First-principles data

compound, symmetry, method, volume of the unit cell [Å³], number of atoms in the cell
InAgCoLa2, "P4/mmm, #123", r2SCAN meta-GGA, 134.5, 5